## orthorhombic RbBaAg₂Te₄ in Cmcm, #63, without spin polarization
r²SCAN results
density ρ: 6.12 g/cm^3
cohesive energy of the solid: 3.06 eV per atom
DOS at EF: 0.247 per eV per atom

## non-crystalline In₀.₃₁Si₀.₂₇Zn₀.₂₃Sn₀.₁₉O₁.₆₁
r2SCAN+rVV10 results
remark: a learned potential made the glass
density ρ: 5.245 g/cm^3
elastic modulus: 92.120 GPa
average cation coordination number: 4.867
mean bond distance: 1.982 Å
formation energy relative to the pure elements: -2.085 eV per atom

## Y4ZrN3Cl4 in R-3m
r2SCAN+D4 results
density ρ: 4.63 g/cm^3
DOS at EF: 0.20 per eV per atom

## non-crystalline O-Y-Si (18.2 at.% Y and 18.2 at.% Si, balance O)
r2SCAN+rVV10 results
remark: a learned potential made the glass
density ρ: 3.97 g/cm^3

## tetragonal Ti₃TaIn₂ in P4/mmm, #123
r²SCAN results
density ρ: 8.24 g/cm^3
formation energy with respect to competing phases: 15 meV atom⁻¹
DOS at EF: 0.47 per eV per atom

## trigonal Mg₅Ta₄O₁₅ in P3, #143
r²SCAN results
density ρ: 6.89 g/cm^3
formation energy with respect to competing phases: 64 meV atom⁻¹
cohesive energy of the solid: 6.51 eV per atom

## tetragonal CdNbNi₂ in P4/mmm, #123
r²SCAN results
density ρ: 9.297 g/cm^3
average nearest-neighbor distance ⟨dNN⟩: 2.672 Å
lattice parameter along the a axis: 2.834 Å
lattice parameter c: 7.177 Å
average Ni-site bond length (12 nearest neighbors): 2.738 Å

## a-Ni₀.₆₁Al₀.₂₅Nb₀.₀₉Ta₀.₀₅
r²SCAN results
remark: a learned potential made the glass
density ρ: 8.020 g/cm^3
formation energy relative to the pure elements: -0.319 eV per atom

## cubic PtGeS in P2₁3, #198
r²SCAN results
density ρ: 9.66 g/cm^3
formation energy with respect to competing phases: 18 meV atom⁻¹

## iridium, without spin polarization
r2SCAN+rVV10 results
density ρ: 22.67 g/cm^3
cohesive energy of the solid: 7.60 eV per atom
DOS at EF: 0.859 per eV per atom
experiment: Ir (Fm-3m): density 22.5 g/cm³ (given as specific gravity), cohesive energy 690 kJ/mol, or 7.15 eV per atom (heat of atomization at 298 K)

## non-crystalline Ta₀.₈₄Al₀.₁Nb₀.₀₆O₂.₄
r2SCAN+rVV10 results
remark: a learned potential made the glass
density ρ: 7.030 g/cm^3
elastic modulus: 93.771 GPa
average cation coordination number: 5.494
mean bond distance: 1.939 Å
formation energy relative to the pure elements: -3.025 eV per atom

## tetragonal Pd₄Cu₂AgH₃ in I4mm, #107
r2SCAN+rVV10 results
density ρ: 10.38 g/cm^3
formation energy with respect to competing phases: 8 meV atom⁻¹

## amorphous Ti71Nb24La5 oxide
r2SCAN+rVV10 results
remark: a learned potential made the glass
density ρ: 4.286 g/cm^3
elastic modulus: 111.204 GPa
average cation coordination number: 5.778
mean bond distance: 1.993 Å
formation energy relative to the pure elements: -3.213 eV per atom

## La2NiGeO6 in C2/m
r2SCAN+U results
density ρ: 7.13 g/cm^3

## monoclinic AlMoO₃ in P2₁/m, #11
r2SCAN+U results
density ρ: 4.76 g/cm^3
formation energy with respect to competing phases: 89 meV atom⁻¹

## Ti4Fe3Rh in P4/mmm
r²SCAN results
density ρ: 7.07 g/cm^3

## La3Ni2In3 in P-62m
r²SCAN results
density ρ: 7.27 g/cm^3
formation energy with respect to competing phases: 96 meV atom⁻¹
cohesive energy of the solid: 4.01 eV per atom
DOS at EF: 0.74 per eV per atom

## monoclinic CH₃Cl in P2₁/c, #14
rVV10 results
density ρ: 1.385 g/cm^3
average nearest-neighbor distance ⟨dNN⟩: 1.236 Å
lattice parameter along the a axis: 4.122 Å
b-axis lattice constant: 8.562 Å
lattice parameter c: 7.273 Å
β angle of the conventional unit cell: 109.4 degrees

## monoclinic Ti₁₀Ge₅N₁₈ in Cm, #8
r²SCAN results
density ρ: 5.15 g/cm^3
formation energy with respect to competing phases: 73 meV atom⁻¹
cohesive energy of the solid: 5.81 eV per atom
DOS at EF: 0.15 per eV per atom

## In11Sb3O24 in P1
r²SCAN results
density ρ: 7.17 g/cm^3
formation energy with respect to competing phases: 18 meV atom⁻¹
cohesive energy of the solid: 4.46 eV per atom

## non-crystalline Ti₀.₄₄La₀.₂₂Si₀.₂Hf₀.₁₄O₁.₈₉
r2SCAN+rVV10 results
remark: a learned potential made the glass
density ρ: 4.98 g/cm^3

## non-crystalline Si₀.₃₇Hf₀.₃₆Zr₀.₂₇Ox
r2SCAN+rVV10 results
remark: a learned potential made the glass
density ρ: 5.623 g/cm^3
elastic modulus: 107.046 GPa
average cation coordination number: 5.385
mean bond distance: 1.978 Å
formation energy relative to the pure elements: -3.385 eV per atom

## indium monophosphide
r2SCAN+rVV10 results
density ρ: 4.75 g/cm^3
cohesive energy of the solid: 3.45 eV per atom
experiment: density 4.8 g/cm³ (zincblende), cohesive energy 3.36 eV per atom (atomisation enthalpy)

## monoclinic Li₇Ta₁₁N₁₆ in P2/c, #13
r²SCAN results
density ρ: 11.30 g/cm^3
formation energy with respect to competing phases: 28 meV atom⁻¹
cohesive energy of the solid: 6.43 eV per atom
DOS at EF: 0.15 per eV per atom